Simulation summary

Task: estimate the r2SCAN meta-GGA result for Ba2HgS2Br2 (space group C2/m).
Answer: maximum zone-centre phonon frequency ω_max of the modelled cell 367.5 cm⁻¹

Q: What does HSE06 hybrid DFT give for the (1 1 0) surface of LiGeTaO5 (space group C2/c) (top layer Ge, then LiO2, from the bulk band edges)?
A: The surface ionization potential is 8.4 eV.

Task: estimate the r2SCAN meta-GGA result for Y3ZnSi3 (space group Imm2).
Answer: free-carrier plasma frequency 2.80 eV, rms band velocity at the Fermi level 3.89 ×10⁵ m/s, interconnect figure of merit ρλ 25.5 ×10⁻¹⁶ Ω m², smallest principal plasma frequency 2.36 eV, max. plasma freq. 3.44 eV and resistivity × MFP along the best axis 17.8 ×10⁻¹⁶ Ω m²

Task: estimate the r2SCAN meta-GGA result for the (10-10) surface of NiTi3S6 (space group R-3) (ending in NiTi3S6 over NiTi3S6).
Answer: vacuum work function 5.1 eV

Task: estimate the r2SCAN meta-GGA result for Ca2Pt6Si3 (space group P-62m).
Answer: stiffness coefficient c11 203 GPa, stiffness coefficient c12 118 GPa, stiffness coefficient c13 117 GPa, stiffness coefficient c33 214 GPa and stiffness coefficient c44 53.2 GPa

Task: estimate the r²SCAN+rVV10 result for cubic MgAg (110) on top of tetragonal NbTe4 (100).
Answer: W_sep 0.979 J m⁻², shortest interatomic distance across the interface 2.69 Å and junction contact potential -0.727 eV

Q: What does r²SCAN+U give for LiNbO3-type nickel titanate (at 600 K)?
A: The lattice thermal conductivity κ_L is 6.3 W/(m K), the lattice thermal conductivity κ_l in the absence of isotopic disorder is 6.3 W/(m K), the lattice thermal conductivity including grain-boundary scattering (100 nm grains) is 4.8 W/(m K), the phonon thermal diffusivity is 1.7 mm²/s, the volumetric specific heat at constant volume is 3.79 MJ/(m³ K) and the heat-capacity-weighted relative anharmonic linewidth (% of phonon frequency) is 3.6.

Task: estimate the r²SCAN+rVV10 result for BaAs (space group P-62m).
Answer: ab-plane effective electron mass 0.93 mₑ and electron mass parallel to the c-axis 0.13 mₑ

Task: estimate the r2SCAN meta-GGA result for the 119Sn Mössbauer resonance in Fe4Pd15Sn (space group P4/mmm).
Answer: Sn isomer shift relative to CaSnO3 or SnO2 1.64 mm/s, Mössbauer quadrupole splitting of tin -0.04 mm/s, EFG V_zz (Sn) 0.48 ×10²¹ V/m² and η_Q(Sn) 0.00

Q: What does r2SCAN meta-GGA give for YMnSi (space group Pnma)?
A: The compression modulus is 84 GPa.

Task: estimate the r2SCAN meta-GGA result for Yb2RuH6 (space group Fm-3m).
Answer: EFG V_zz (Yb) 0.00 ×10²¹ V/m², EFG V_zz (Ru) 0.00 ×10²¹ V/m², EFG V_zz (H) 0.77 ×10²¹ V/m², η_Q(H) 0.00, H NQCC (absolute value) 0.053 MHz and highest zero-field quadrupole resonance frequency of the H nuclei 0.040 MHz

Q: What does GGA-PBEsol give for hexagonal zirconium ruthenium phosphide (+0.5% biaxial strain in the (11-20) plane)?
A: The ΔE vs. the undeformed cell is 0.895 meV per atom and the average in-plane stress (tensile positive) is 1.906 GPa.

Task: estimate the r2SCAN meta-GGA result for the (0 0 1) surface of Ba2CrO5 (space group C2/m) (top layer O, then CrO, from the bulk band edges).
Answer: surface ionization potential 5.5 eV

Task: estimate the r²SCAN+rVV10 result for BiGaTiS5 (space group C2/m).
Answer: formation energy from the elements -0.9 eV per atom

Task: estimate the r2SCAN meta-GGA result for Ti8Ir7Al15 (space group Imm2).
Answer: stiffness coefficient c11 314 GPa, stiffness coefficient c12 92.4 GPa, stiffness coefficient c13 122 GPa, stiffness coefficient c22 318 GPa, stiffness coefficient c23 112 GPa and stiffness coefficient c33 290 GPa

Q: What does r2SCAN meta-GGA give for PbGe4O9 (space group P321)?
A: The mean atoms-in-molecules (AIM) basin volume for Pb is 23.2 Å³, the mean atoms-in-molecules (AIM) basin volume for Ge is 7.0 Å³ and the mean atoms-in-molecules (AIM) basin volume for O is 14.2 Å³.

Q: What does r²SCAN+rVV10 give for VTe2 (vanadium ditelluride) (space group P-6m2) (no spin)?
A: The DOS near E_F (about ±0.2 eV) is 1.148 states/eV per atom and the energy relative to the solution obtained from ferromagnetic initial spins is 214.9 meV per V atom.

Task: estimate the r2SCAN meta-GGA result for Ba4Au (space group Pm-3m).
Answer: modulus of rigidity 7.8 GPa, Young's modulus 20.0 GPa, negative ratio of transverse to axial strain 0.27, ρ_calc 4.37 g cm⁻³, bulk modulus under hydrostatic loading 14.7 GPa and universal elastic anisotropy index 0.00

Task: estimate the r²SCAN+D3(BJ) result for Zr2ZnSi (space group Amm2).
Answer: DOS near E_F (about ±0.2 eV) 0.554 states/eV per atom and mean Fermi velocity ⟨v_F⟩ 4.181 10⁵ m/s

Task: estimate the r²SCAN+rVV10 result for amorphous Al59Zr41 oxide (remark: a learned potential made the glass).
Answer: density d 4.31 g cm⁻³

Task: estimate the r²SCAN+U result for WOF3 (space group P2_12_12_1) (at 600 K).
Answer: κ_L along a 1.0 W/(m K), lattice contribution to the b-axis thermal conductivity 1.8 W/(m K) and κ_lat (c axis) 1.4 W/(m K)

Q: What does r2SCAN meta-GGA give for MoCrIr6 (space group P4/mmm)?
A: The cell volume per atom is 14 A^3/atom.

Task: estimate the r2SCAN meta-GGA result for Hf5Zn (space group P4/mmm).
Answer: ρλ product along the least favorable axis 20.0 ×10⁻¹⁶ Ω m²

Task: estimate the r2SCAN meta-GGA result for the (1 0 0) surface of LiCaGaN2 (space group P2_1/c) (top layer LiGa, then N).
Answer: shift of the outer Li atoms toward the vacuum, relative to the slab midplane 0.18 Å and shift of the outer Ga atoms toward the vacuum, relative to the slab midplane -0.13 Å

Task: estimate the r2SCAN meta-GGA result for V2AlSb3 (space group P-4m2) (remark: The state that began with all its spins parallel has lost its moments, and lies 2.7 meV per spin above this order in r2SCAN, which is far less than parallel spins do in the model. So its spins don't follow the model, and none of these values can be relied on).
Answer: AFM ordering temperature (T_N) 89 K, mean-field transition temperature T_MF 114 K, magnon energy bandwidth 141 meV and maximum magnon velocity v_max 66 km/s

Q: What does r²SCAN with HSE06 band edges give for c-BN (001) covered by AuAl2 (remark: this method failed its lab check)?
A: The n-type barrier height is 2.45 eV and the p-type barrier height is 3.33 eV.

Task: estimate the r²SCAN + spin-orbit coupling result for ZnGa2Te2S2 (space group P1).
Answer: undoped Seebeck coefficient at 900 K in the density-of-states scattering model -865 μV K⁻¹

Task: estimate the r²SCAN + spin-orbit coupling result for P2TeSe6 (space group R3) (remark: The undoped crystal's own electrons and holes change the coefficient by 10 μV/K or more up to 10¹⁸ per cm³ at 900 K, and the second set's often at heavier doping and lower temperature too. Those values hang on the gap, and on giving electrons and holes the same relaxation time. r2SCAN usually makes a gap too narrow. HSE06 gives these bands a gap of 1.58 eV).
Answer: intrinsic Seebeck coefficient along the a axis at 600 K 300 μV K⁻¹, intrinsic Seebeck coefficient along the a axis at 900 K 305 μV K⁻¹ and intrinsic Seebeck coefficient along the c axis at 900 K 106 μV K⁻¹

Task: estimate the r2SCAN meta-GGA result for CaPd6Sn6 (space group Immm).
Answer: free-carrier plasma frequency 3.42 eV, rms band velocity at the Fermi level 4.49 ×10⁵ m/s, interconnect figure of merit ρλ 21.3 ×10⁻¹⁶ Ω m², smallest principal plasma frequency 2.48 eV, max. plasma freq. 4.70 eV and resistivity × MFP along the best axis 12.1 ×10⁻¹⁶ Ω m²

Task: estimate the HSE06 + spin-orbit coupling result for holes in ZnMo2O7 (space group P2_1).
Answer: absolute Seebeck coefficient S(T = 300 K) at doping level N = 1e+18 cm⁻³ 717 μV K⁻¹, absolute Seebeck coefficient S(T = 300 K) at doping level N = 1e+19 cm⁻³ 519 μV K⁻¹, absolute Seebeck coefficient S(T = 300 K) at doping level N = 1e+20 cm⁻³ 323 μV K⁻¹ and absolute Seebeck coefficient S(T = 300 K) at doping level N = 1e+21 cm⁻³ 149 μV K⁻¹

Task: estimate the r²SCAN+rVV10 result for Sn5Te6 (space group R-3m).
Answer: total DOS at the Fermi energy calculated with SOC 0.41 per eV per atom

Task: estimate the r2SCAN meta-GGA result for LaFe2Ga2B (space group P4/mmm).
Answer: interband imaginary permittivity ε″ at 0.5 eV 69, interband imaginary permittivity ε″ at 0.75 eV 44, interband imaginary permittivity ε″ at 1 eV 28, interband imaginary permittivity ε″ at 1.25 eV 19, interband imaginary permittivity ε″ at 1.5 eV 20 and interband imaginary permittivity ε″ at 2 eV 18